DFT results

Q: What does r²SCAN give for La2AgAl7 (#115)?
A: The energy above hull (E_hull) is 12 meV per atom, the cohesive energy (E_coh) is 4.01 eV/atom, the electronic DOS g(EF) is 0.27 per eV per atom, the γ_band is 6.3 mJ/(mol K²) and the crystal density is 4.51 g/cm^3.

Task: estimate the r²SCAN+rVV10 result for NaReBr6 (#12).
Answer: energy above hull (E_hull) 45 meV per atom, cohesive energy (E_coh) 2.92 eV/atom, electronic DOS g(EF) 0.46 per eV per atom, γ_band 8.72 mJ/(mol K²), crystal density 4.90 g/cm^3 and formation energy with SOC -0.669 eV/atom

Q: What does PBEsol+DMFT give for CoNi4Al5 (#156) (at 8 GPa)?
A: The γel is 20.77 mJ/(mol K²).

Task: estimate the PBEsol+DMFT result for TaVSi3C5 (#156).
Answer: γel 9.72 mJ/(mol K²)

Task: estimate the r²SCAN result for Ag5Au2Bi (Immm).
Answer: energy above hull (E_hull) 105 meV per atom, cohesive energy (E_coh) 2.88 eV/atom, electronic DOS g(EF) 0.28 per eV per atom, γ_band 5.36 mJ/(mol K²), crystal density 12.33 g/cm^3 and formation energy with SOC 0.065 eV/atom

Q: What does r²SCAN give for TaPt9Zn2 (P4/mmm)?
A: The energy above hull (E_hull) is 1 meV per atom, the cohesive energy (E_coh) is 5.72 eV/atom, the electronic DOS g(EF) is 0.67 per eV per atom, the γ_band is 19.0 mJ/(mol K²), the crystal density is 19.02 g/cm^3 and the formation energy with SOC is -0.526 eV/atom.

Q: What does PBEsol+DMFT give for LiMgLa2Ru2Si4 (#21) (+3% biaxial strain in the (001) plane, other dimensions held)?
A: The γel is 18.47 mJ/(mol K²).

Task: estimate the r²SCAN result for Ru2VIn (#123).
Answer: energy above hull (E_hull) 0.0 meV per atom, cohesive energy (E_coh) 5.19 eV/atom, electronic DOS g(EF) 0.46 per eV per atom, γ_band 4.36 mJ/(mol K²) and crystal density 10.27 g/cm^3